Compound & Symmetry & Theory & Remark & Total magnetic moment [μB/formula unit] \\
\hline
tetragonal Cs2NiO2 & I4/mmm & PBEsol & other calculations of this phase find no net moment & 2.00 \\
In2MnZnF6 & Fm-3m & rev-vdW-DF2 & other calculations of this phase find no net moment & 5.0 \\
hexagonal NbRuSi & P-62m & r2SCAN & - & 0.00 \\
orthorhombic Mn3CrO2F4 & Ibca & r2SCAN+U & - & 1.0 \\
orthorhombic Ag2SnSeS2 & Cmc21 & r2SCAN+rVV10 & - & 0.00 \\
Pd8Te & I4/mmm & r2SCAN & - & 0.00 \\
tetragonal MgHgZn2Se4 & I-4 & r2SCAN & - & 0.00 \\
Rb2GaAlF6 & Fm-3m & r2SCAN+rVV10 & - & 0.00 \\